Calculated properties

r2SCAN with spin–orbit coupling run on trigonal BiScV₂O₈ (space group #164), conduction electrons finished: Seebeck coefficient at 300 K (doping 1e+18 per cm³) = -636 μV/K, Seebeck coefficient at 300 K (doping 1e+19 per cm³) = -437 μV/K, Seebeck coefficient at 300 K (doping 1e+20 per cm³) = -241 μV/K, Seebeck coefficient at 300 K (doping 1e+21 per cm³) = -64 μV/K
HSE06 with spin–orbit coupling run on orthorhombic Mg₂ZnSeS₂ (space group #36), holes finished: Seebeck coefficient at 300 K (doping 1e+18 per cm³) = 574 μV/K, Seebeck coefficient at 300 K (doping 1e+19 per cm³) = 378 μV/K, Seebeck coefficient at 300 K (doping 1e+20 per cm³) = 199 μV/K, Seebeck coefficient at 300 K (doping 1e+21 per cm³) = 71 μV/K
r2SCAN with spin–orbit coupling run on trigonal InGa₃N₄ (space group #156), conduction electrons finished: Seebeck coefficient at 300 K (doping 1e+18 per cm³) = -246 μV/K, Seebeck coefficient at 300 K (doping 1e+19 per cm³) = -90 μV/K, Seebeck coefficient at 300 K (doping 1e+20 per cm³) = -25 μV/K
HSE06 with spin–orbit coupling run on tetragonal Sr₂PdTiO₆ (space group #87), conduction electrons finished: Seebeck coefficient at 300 K (doping 1e+18 per cm³) = -546 μV/K, Seebeck coefficient at 300 K (doping 1e+19 per cm³) = -349 μV/K, Seebeck coefficient at 300 K (doping 1e+20 per cm³) = -166 μV/K, Seebeck coefficient at 300 K (doping 1e+21 per cm³) = -53 μV/K
HSE06 with spin–orbit coupling run on trigonal Ba₃Ir₂H₁₂ (space group #164), conduction electrons finished: Seebeck coefficient at 300 K (doping 1e+18 per cm³) = -614 μV/K, Seebeck coefficient at 300 K (doping 1e+19 per cm³) = -418 μV/K, Seebeck coefficient at 300 K (doping 1e+20 per cm³) = -239 μV/K, Seebeck coefficient at 300 K (doping 1e+21 per cm³) = -89 μV/K
HSE06 with spin–orbit coupling run on monoclinic CaNbF₇ (space group #11), conduction electrons (remark: The electrons are so heavy that they may hop rather than move in bands, which the calculation assumes) finished: Seebeck coefficient at 300 K (doping 1e+18 per cm³) = -800 μV/K, Seebeck coefficient at 300 K (doping 1e+19 per cm³) = -602 μV/K, Seebeck coefficient at 300 K (doping 1e+20 per cm³) = -404 μV/K, Seebeck coefficient at 300 K (doping 1e+21 per cm³) = -207 μV/K
HSE06 with spin–orbit coupling run on monoclinic Zn₂AlAsO₆ (space group #15), holes finished: Seebeck coefficient at 300 K (doping 1e+18 per cm³) = 760 μV/K, Seebeck coefficient at 300 K (doping 1e+19 per cm³) = 562 μV/K, Seebeck coefficient at 300 K (doping 1e+20 per cm³) = 364 μV/K, Seebeck coefficient at 300 K (doping 1e+21 per cm³) = 168 μV/K
HSE06 with spin–orbit coupling run on C2H3CuN4 (space group P21/c), electrons finished: Seebeck coefficient at 300 K (doping 1e+18 per cm³) = -599 μV/K, Seebeck coefficient at 300 K (doping 1e+19 per cm³) = -401 μV/K, Seebeck coefficient at 300 K (doping 1e+20 per cm³) = -211 μV/K, Seebeck coefficient at 300 K (doping 1e+21 per cm³) = -57 μV/K
HSE06 with spin–orbit coupling run on orthorhombic MgHgTe₂ (space group #31), conduction electrons finished: Seebeck coefficient at 300 K (doping 1e+18 per cm³) = -219 μV/K, Seebeck coefficient at 300 K (doping 1e+19 per cm³) = -75 μV/K, Seebeck coefficient at 300 K (doping 1e+20 per cm³) = -22 μV/K
HSE06 with spin–orbit coupling run on stannite-type Cu₂CdGeTe₄, conduction electrons finished: Seebeck coefficient at 300 K (doping 1e+18 per cm³) = -372 μV/K, Seebeck coefficient at 300 K (doping 1e+19 per cm³) = -188 μV/K, Seebeck coefficient at 300 K (doping 1e+20 per cm³) = -58 μV/K
r2SCAN with spin–orbit coupling run on tetragonal barium indium oxide (space group #123), holes (remark: The undoped crystal's own electrons and holes change the coefficient by 10 μV/K or more up to 10¹⁸ per cm³ at 600 K and up to 10¹⁹ at 900 K, and the second set's often at heavier doping and lower temperature too. Those values, of which some even have their sign reversed, hang on the gap, and on giving electrons and holes the same relaxation time. r2SCAN usually makes a gap too narrow. HSE06 gives these bands a gap of 1.45 eV) finished: Seebeck coefficient at 300 K (doping 1e+18 per cm³) = 588 μV/K, Seebeck coefficient at 300 K (doping 1e+19 per cm³) = 390 μV/K, Seebeck coefficient at 300 K (doping 1e+20 per cm³) = 199 μV/K, Seebeck coefficient at 300 K (doping 1e+21 per cm³) = 56 μV/K
HSE06 with spin–orbit coupling run on SrNb2V2O11 (space group Cm), electrons finished: Seebeck coefficient at 300 K (doping 1e+18 per cm³) = -538 μV/K, Seebeck coefficient at 300 K (doping 1e+19 per cm³) = -343 μV/K, Seebeck coefficient at 300 K (doping 1e+20 per cm³) = -170 μV/K, Seebeck coefficient at 300 K (doping 1e+21 per cm³) = -82 μV/K